| formula | space group | theory | remark | result |
|---|---|---|---|---|
| Sr3O(OH)4 | P-3m1 | r2SCAN+rVV10 | - | unit cell volume 162.0 Å³; number of atoms in the cell 12; volume per atom 13.50 Å³ |
| trigonal barium arsenide | P-3m1 | WC | - | unit cell volume (5 atoms) 184.1 Å³ |
| orthorhombic CaPtAs | Pmc2_1 | PET-OMat-S (machine-learned potential) | - | volume of the unit cell (Z = 4) 261.4 Å³; volume per atom 21.78 Å³ |
| half-Heusler TiIrAs | - | LDA | - | cell volume (12 atoms) 198.3 Å³ |
| tetragonal YScN2 | P4/mmm | PBE | - | unit-cell volume (4 atoms) 52.95 Å³; volume per atom 13.24 Å³ |
| tetragonal Zr2TiAg | P4/mmm | WC | - | volume of the unit cell (Z = 1) 77.63 Å³ |
| cubic W6PtAl | Pm-3 | MACE-MPA-0 (machine-learned potential) | - | unit-cell volume 125.4 Å³; number of formula units Z 1; volume per atom 15.67 Å³ |
| ZrSi7C8 | Pm | r2SCAN | - | volume of the unit cell (Z = 1) 176.7 Å³ |
| tetragonal Zr2Ge2SbTe | P4mm | r2SCAN+rVV10 | - | unit-cell volume 127.5 Å³; number of formula units Z 1; volume per atom 21.25 Å³ |
| trigonal Nd2GeBr2 | P-3m1 | HSE06+D3 | - | unit cell volume 150.7 Å³; number of atoms in the cell 5 |
| CaMoO3 | Imma | r2SCAN | - | cell volume V 239.0 Å³; number of formula units Z 4; volume per atom 11.95 Å³ |
| monoclinic NaMnTe2 | Pc | r2SCAN | - | conventional cell volume 247.0 Å³; number of formula units Z 2 |
| rhombohedral rubidium niobate | R3m | HSE06 | - | cell volume (hexagonal axes) 205.6 Å³; number of formula units Z 3 |
| monoclinic RbK2NaBr4 | P2/m | optPBE-vdW | - | unit cell volume 285.7 Å³; number of formula units Z 1 |
| rhombohedral Hf2WMn3 | R-3m | r2SCAN | - | volume of the unit cell (hexagonal axes) 279.4 Å³; number of atoms in the cell 18 |
| rhombohedral ScV | R-3m | PBEsol | doubtful | volume of the unit cell (hexagonal axes, 6 atoms) 103.5 Å³ |